CdAl4As4Se [#160] / hybrid DFT (HSE06) / computed minimum vertical band gap 2.342 eV
La2Ni4P3 [I-4m2] / DFT (LDA) / computed VBM–CBM gap 0.00 eV
SrAuSb [F-43m] / DFT (r2SCAN) / a 7.014 Å / mass per unit volume 7.821 g/cm³ / average nearest-neighbor distance 3.037 Å / average distance d_avg from Sb to the 4 nearest atoms 3.037 Å
Sr2NiBiN [#123] / DFT (r2SCAN) / small-sphere absorption in water over the 400–700 nm range 22 μm²/μm³ / small-sphere absorption in water over the 700–1350 nm range 2.7 μm²/μm³